Simulation summary

Al3InO4Cl4 [Fmm2]; r2SCAN+D3(BJ); mean interatomic distance between aluminum and its 6 nearest neighbouring atoms 2.072 Å